DFT results

Sn4Ge4SeSTe6 in Cm / rev-vdW-DF2 / ΔE_mix vs. Pm Sn2Ge2STe3 and Pm Sn2Ge2SeTe3 0.052 meV/atom
1L-WSSe (Se side down) on a TiN(100) electrode / r2SCAN+rVV10 with HSE06 band edges (remark: this method failed a lab check: a barrier's change between two contacts, against spectra) / electron Schottky barrier 0.278 eV / hole Schottky barrier 1.65 eV